First-principles data

We ran r2SCAN+rVV10 on BiGa2Te4 (I4/m) and found that its E_above_hull is 82 meV per atom, its atomization energy per atom is 2.93 eV atom⁻¹, its calculated density is 6.26 g/cm^3 and its energy of formation including the spin-orbit interaction is -0.257 eV atom⁻¹.
When Cs4HTeCl (I4mm) is calculated with r2SCAN+rVV10, the E_above_hull is 83 meV per atom, the atomization energy per atom is 2.56 eV atom⁻¹, the calculated density is 3.86 g/cm^3 and the energy of formation including the spin-orbit interaction is -1.234 eV atom⁻¹.
When Li2Pt(OH)6 (P-3) is calculated with r2SCAN+rVV10, the E_above_hull is 0.0 meV per atom, the atomization energy per atom is 3.97 eV atom⁻¹, the calculated density is 4.74 g/cm^3 and the energy of formation including the spin-orbit interaction is -1.273 eV atom⁻¹.
When Cs2Cd2SeS2 (C2/m) is calculated with r2SCAN+rVV10, the E_above_hull is 59 meV per atom, the atomization energy per atom is 2.93 eV atom⁻¹ and the calculated density is 4.67 g/cm^3.
When MgNi2TeO6 (P21/c) is calculated with r2SCAN+U, the E_above_hull is 68 meV per atom, the calculated density is 5.81 g/cm^3 and the energy of formation including the spin-orbit interaction is -1.584 eV atom⁻¹.
We ran r²SCAN on AgRhF6 (Fm-3m) and found that its E_above_hull is 63 meV per atom, its atomization energy per atom is 3.22 eV atom⁻¹ and its calculated density is 3.68 g/cm^3.
We ran r2SCAN+rVV10 on NaHgAs (Fddd) and found that its E_above_hull is 20 meV per atom, its atomization energy per atom is 1.96 eV atom⁻¹, its calculated density is 5.98 g/cm^3 and its energy of formation including the spin-orbit interaction is -0.333 eV atom⁻¹.
When CsBa2Ta3O10 (P4/mmm) is calculated with r²SCAN, the E_above_hull is 0.0 meV per atom, the atomization energy per atom is 6.74 eV atom⁻¹, the calculated density is 7.38 g/cm^3 and the energy of formation including the spin-orbit interaction is -3.169 eV atom⁻¹.
When C14H12O8S (P-1) is calculated with r2SCAN+rVV10, the E_above_hull is 282 meV per atom, the atomization energy per atom is 5.01 eV atom⁻¹ and the calculated density is 1.78 g/cm^3.
We ran r2SCAN+rVV10 on K3BeZr6Cl15 (C2/c) and found that its E_above_hull is 0.0 meV per atom, its atomization energy per atom is 4.55 eV atom⁻¹ and its calculated density is 3.11 g/cm^3.
When MgV3O8 (C2/c) is calculated with r2SCAN+U, the E_above_hull is 4 meV per atom and the calculated density is 3.41 g/cm^3. Measurements on MgV3O8 (orthorhombic) find a density of 3.39 g/cm³ (observed density).
We ran r2SCAN+U on KTl2Cu2F7 (I4/mmm) and found that its E_above_hull is 15 meV per atom, its calculated density is 6.40 g/cm^3 and its energy of formation including the spin-orbit interaction is -2.088 eV atom⁻¹.
We ran r2SCAN+rVV10 on CsRbSe (Pnma) and found that its E_above_hull is 0.0 meV per atom, its atomization energy per atom is 2.75 eV atom⁻¹ and its calculated density is 4.11 g/cm^3.
We ran r2SCAN+rVV10 on FrAgCu2Cl4 (I222) and found that its E_above_hull is 61 meV per atom, its calculated density is 4.36 g/cm^3 and its energy of formation including the spin-orbit interaction is -1.014 eV atom⁻¹.
When Sr2FeSbO6 (Fm-3m) is calculated with r2SCAN+U, the E_above_hull is 8 meV per atom, the calculated density is 5.96 g/cm^3 and the energy of formation including the spin-orbit interaction is -2.452 eV atom⁻¹.
We ran r²SCAN on Ca2BiInO6 (R-3) and found that its E_above_hull is 43 meV per atom, its atomization energy per atom is 4.72 eV atom⁻¹, its calculated density is 6.10 g/cm^3 and its energy of formation including the spin-orbit interaction is -2.079 eV atom⁻¹.